Simulation summary

phosphorus(V) fluoride (P63/mmc, no. 194) | r2SCAN+D4 | cell volume 154.8 Å³ | number of formula units Z 2
Sc2GaAlO6 (R3, no. 146) | WC | unit cell volume (hexagonal axes) 307.9 Å³ | number of atoms in the cell 30 | volume per atom 10.26 Å³
BaAuBe (P63/mmc, no. 194) | r2SCAN+rVV10 | unit cell volume (Z = 2) 149.2 Å³
CoPtIrAl3 (P4mm, no. 99) | DFT (PBE) | conventional cell volume 80.30 Å³ | number of formula units Z 1
AsSeI (P21/c, no. 14) | B3LYP (remark: it relaxed far from the starting structure) | volume of the unit cell (12 atoms) 610.0 Å³ | volume per atom 50.83 Å³
MnCo3Fe2Ni2 (P-4m2) | DFT (PBEsol) (remark: not the ground state) | unit cell volume (8 atoms) 84.85 Å³
tungstic oxide (R3m, no. 160) | DFT (r2SCAN) | unit cell volume (hexagonal axes, 12 atoms) 167.5 Å³
YInPb2O7 (Imma, no. 74) | r2SCAN+rVV10 | cell volume (Z = 4) 588.2 Å³